Calculated properties

r²SCAN+rVV10 gives K12BiInSn4O18 [Cm] a volume of 17.4 Å^3/atom. r2SCAN predicts that CuNa6F12 [R-3] has a volume of 13.0 Å^3/atom. r2SCAN gives Ra3P6O6N8 [P-3] a volume of 13.7 Å^3/atom. r2SCAN predicts that Zn3Rh2Y [P6/mmm] has a volume of 16.5 Å^3/atom.